First-principles data

r²SCAN + spin-orbit coupling predicts that conduction electrons in Bi4As2S3 (#164) (remark: The undoped crystal's own electrons and holes change the coefficient by 10 μV/K or more up to 10¹⁹ per cm³ at 300 K, up to 10²⁰ at 600 K and up to 10²⁰ at 900 K, and the second set's often at heavier doping and lower temperature too. Those values, of which some even have their sign reversed, hang on the gap, and on giving electrons and holes the same relaxation time. r2SCAN usually makes a gap too narrow. HSE06 gives these bands a gap of 0.10 eV) has a thermopower at 900 K for a doping level of 1e+20 cm⁻³ of -64 μV/K. r2SCAN meta-GGA predicts that YRuRhP2 (I-4m2) has a compression modulus of 182 GPa. r²SCAN+rVV10 predicts that tetragonal KAlF4 (001) covered by hexagonal Dy (10-10) has a shortest nearest-neighbour distance across the interface of 2.11 Å and a dipole potential step across the interface of 3.30 eV. r2SCAN meta-GGA predicts that Ti3Cr2Si3 (#193) (remark: metallic, and in good metals electrons carry most of the heat) has a K/μ of 1.46, a longitudinal elastic wave velocity (v_l) of 7.48 km/s, a transverse sound velocity of 4.48 km/s, a Debye-averaged speed of sound of 4.95 km/s, a θ_Debye of 617 K and a minimum lattice thermal conductivity of 1.6 W m-1 K-1. r²SCAN+rVV10 predicts that amorphous Al31.5Hf7.9O55.8N4.8 (remark: a learned potential made the glass) has a mass density of 4.813 g/cm^3, a Young's modulus (Y) of 158.962 GPa, an average cation coordination number of 4.812, an average bond distance of 1.889 Å and an energy of formation from the elements of -3.146 eV atom⁻¹. r²SCAN+rVV10 gives Y8SiTe4Se3(01-12) surface (#166) (terminated by 2 Y over Te2Se2 and, on the other side, terminated by 2 Y over SiTe2Se) an average surface energy of the two slab faces of 0.75 J/m² and an isotropic part of the mean tensile surface stress of 1.4 N/m. r2SCAN meta-GGA gives BaMg9Ag3 (#12) a modulus of rigidity of 20.2 GPa, a Young's modulus (Y) of 52.5 GPa, a Poisson's ratio ν of 0.30, a ρ of 3.79 g/cm^3, a bulk modulus −V(∂P/∂V) of 43.1 GPa and an A_U of 1.1. PET-MAD-S 1.6 (machine-learned potential) predicts that ordered GeS0.75Se0.25 (#139) has a softest optical mode frequency at q = 0 (negative if unstable) of -150.2 cm⁻¹. HSE06 hybrid DFT predicts that an O self-interstitial in Bi2W2O9 (#60) has a (+/0) CTL above the VBM of 1.08 eV, a donor ionization energy (+/0) of 2.48 eV, a (0/2-) CTL above the VBM of 2.18 eV and a (0/2-) CTL below the CBM of 1.39 eV. r2SCAN meta-GGA predicts that Cu3InTiSe4 (P-43m) has a V/N of 24.2 Å^3/atom. HSE06 hybrid DFT gives Sn vacancy in chalcopyrite ZnSnP2 (I-42d) (remark: further charges may be stable) a (2+/+) CTL above the VBM of 0.14 eV, a (2+/+) CTL below the CBM of 1.53 eV, a (+/0) CTL above the VBM of 0.30 eV and a donor ionization energy (+/0) of 1.38 eV. GGA-PBEsol gives Fe4Co3Mn (#47) a magnetic moment per atom of 2.13 μB per atom. r2SCAN meta-GGA gives chalcopyrite AgAlSe2 (I-42d) (-1% uniaxial strain along [100]) a unit cell dimension c of 10.98 Å, a ρ of 4.947 g/cm^3, an average nearest-neighbour interatomic distance of 2.462 Å, a minimum first-shell distance around Ag of 2.659 Å, a longest Ag bond length in the first coordination shell of 2.661 Å and a mean transverse strain ε_trans of 0.413 %. In experiments on unstrained AgAlSe2 (chalcopyrite, I-42d), a = 5.968, c = 10.77 Å (298 K) and the density is 5.07 g/cm³ (X-ray). r²SCAN+rVV10 predicts that K2AsH (Cmcm) has a one-dimensional rms displacement of K atoms at 0 K of 0.069 Å, a one-dimensional rms displacement of As atoms at 0 K of 0.056 Å and a one-dimensional rms displacement of H atoms at 0 K of 0.181 Å. vdW-DF-cx predicts that Ta2ZrVN4 (#99) (remark: not the ground state; doubtful) has a D(E) averaged from about 0.2 eV below to about 0.2 eV above E_F of 0.542 states/eV per atom. r2SCAN meta-GGA predicts that SrPtAuIn (#160) has a 450 nm reflectance of 45 %, a 550 nm reflectance of 55 %, a 633 nm reflectance of 62 % and a 650 nm reflectance of 63 %. r2SCAN meta-GGA predicts that PtSn (#62) has a mean Bader charge on platinum atoms of -0.89 e and a mean Bader charge on tin atoms of 0.89 e. r²SCAN+rVV10 gives AuAlTe (#12) a band center ε_5p − E_F of occupied Te states of -3.59 eV. r2SCAN meta-GGA predicts that NbWSiC3 (#156) ((10-10) in-plane biaxial strain of +1.6%) has a softest optical mode frequency at q = 0 (negative if unstable) of 89.61 cm⁻¹. r2SCAN meta-GGA predicts that MgTi2S4 (C2/m) has a shortest Ti–S bond length of 2.42 Å and a shortest Mg–S bond length of 2.57 Å. HSE06 hybrid DFT predicts that O on As's site in CdIn4As4Se (R3m) (site 3a at 0 0 0.05) has a (+/0) CTL above the VBM of 0.43 eV and a donor ionization energy (+/0) of 0.00 eV. HSE06 hybrid DFT predicts that GeV2I6 (C2/m) has a computed E_g^dir of 2.74 eV and a computed fundamental gap including spin–orbit effects of 2.63 eV. PBEsol+D3 gives BiAlF6 (#148) (4 GPa) a softest optical mode frequency at q = 0 (negative if unstable) of 105.6 cm⁻¹. r²SCAN+rVV10 gives P-4m2 Ga2AsP(001) [zincblende (100)] on C2/m AlNbO4(001) an ideal work of separation (W_sep) of 0.56 J/m², a shortest nearest-neighbour distance across the interface of 1.98 Å and a dipole potential step across the interface of 0.78 eV.